Computed values

compound	space group	functional	remark	result
Au5Sn2Ge2	C2/m, no. 12	r2SCAN	-	5d-projected electron count per Au site in the occupied bands 9.6; barycentre of the filled part of the Au 5d band referenced to the Fermi energy -4.97 eV; 5s-projected electron count per Sn site in the occupied bands 1.7; barycentre of the filled part of the Sn 5s band referenced to the Fermi energy -6.97 eV; 5p-projected electron count per Sn site in the occupied bands 2.5; barycentre of the filled part of the Sn 5p band referenced to the Fermi energy -3.69 eV
LiScCr2O8	I-4m2	r²SCAN+SOC	-	r2SCAN band gap with spin-orbit coupling 2.09 eV
Sr3Te2Se	P-3m1	r²SCAN+rVV10	-	me* 0.37 m0
ullmannite-type BiIrTe	-	r2SCAN	without LO-TO splitting	highest Γ-point phonon frequency 182 cm^-1
CaZr0.75Hf0.25O3/Ba0.5Sr0.5Sn0.5Ti0.5O3 interface, strained to SrTiO3 (001)	-	a dielectric-dependent hybrid+SOC	-	hole barrier from the first layer into the second layer 0.050 eV; calculated energy gap of the first layer 6.301 eV; calculated energy gap of the second layer 5.354 eV
BaPt2As2	C2/m, no. 12	r2SCAN	-	density of states at the Fermi energy including spin-orbit interaction 0.54 per eV per atom
LaInS2	R3m, no. 160	r²SCAN+rVV10	-	first-neighbor distance r(La–S) 2.83 Å; first-neighbor distance r(In–S) 3.10 Å
NH4InCl4	I41/a, no. 88	r²SCAN+rVV10	-	avg. Bader charge (N) -1.14 e; avg. Bader charge (H) 0.49 e; avg. Bader charge (In) 1.71 e; avg. Bader charge (Cl) -0.63 e
Ge3Te4	R-3m, no. 166	r²SCAN+D4	-	formation energy from the elements -0.02 eV atom⁻¹
Ta3Nb3Ir2	R32, no. 155	r2SCAN	-	Ta 5d PDOS at EF (states/eV/Ta atom) 0.34; Nb 4d PDOS at EF (states/eV/Nb atom) 0.44; Ir 5d PDOS at EF (states/eV/Ir atom) 0.25
ScSeS	C2/m, no. 12	HSE06	-	calculated bandgap 0.90 eV
Sc3Se5	Cmcm, no. 63	r²SCAN+rVV10	-	V/N 24.8 Å3/atom